First-principles data

Y2BiF11 (space group Ibam) by DFT (r2SCAN) -> Y-site V_zz -15.9 ×10²¹ V/m², EFG asymmetry parameter η at the Y site 0.99, Bi-site V_zz 13.9 ×10²¹ V/m², EFG asymmetry parameter η at the Bi site 0.01, absolute value of eQV_zz/h at the bismuth nucleus 142 MHz, Bi NQR frequency ν_NQR (highest line) 23.6 MHz
1T-hafnium ditelluride by r2SCAN with spin–orbit coupling (remark: The undoped crystal's own electrons and holes change the coefficient by 10 μV/K or more up to 10²⁰ per cm³ at 300 K, up to 10²⁰ at 600 K and up to 10²¹ at 900 K, and the second set's often at heavier doping and lower temperature too. Those values, of which some even have their sign reversed, hang on the overlap, and on giving electrons and holes the same relaxation time. r2SCAN can close a real gap. HSE06 gives these bands no gap) -> 300 K thermoelectric power (TEP) without doping -23 uV/K, 600 K thermoelectric power (TEP) without doping -38 uV/K, 900 K thermoelectric power (TEP) without doping -43 uV/K
monoclinic Al6 Ti1 W1 (space group C2/m), neutral Ti-on-Al antisite (next to 8 Al, 1 Ti and 3 W), 24 atoms per supercell by DFT (PBEsol) -> electronic DOS in a window of about ±0.4 eV centered on the Fermi energy 0.432 states/eV per atom
monoclinic Br5 Ga2 La1 (space group C2/c) by r2SCAN+rVV10 -> electron m* at 12° relative to [101̄] 1.3 m_e, effective mass of electrons along the crystallographic b axis 2.4 m_e, effective electron mass m*_e (∥ [101]) 2.5 m_e
rock salt-structured MgO(001) with a Fe(110) overlayer by r2SCAN+rVV10 (remark: this method failed a lab check: a work of adhesion's change between two substrates) -> reversible work per unit area to separate the interface into two free surfaces 0.900 J/m2, W_adh (upper limit 2 × metal surface energy) 0.896 J/m2, Young contact angle θ_Y 133 degrees [experiment: Fe on MgO: work of adhesion = 1.11 J/m² (liquid metal, in vacuum, sessile drop contact angle)]
Ag₀.₈₇₅Cu₀.₁₂₅AlSe₂ (space group I4̄2d), disordered solid solution by DFT (r2SCAN) -> atomic volume 24 Å3/atom
orthorhombic Rh5 Ti3 (space group Cmmm) by DFT (r2SCAN) -> real part of the dielectric constant at a wavelength of 633 nm 9.4, imaginary part of the dielectric function at 633 nm 30
Y8C3O (space group R-3m) by r2SCAN+rVV10 -> L* (CIELAB colour) 63, CIE 1976 a* coordinate 7, CIELAB yellow-blue coordinate b* 4, C* value in CIELAB color space 8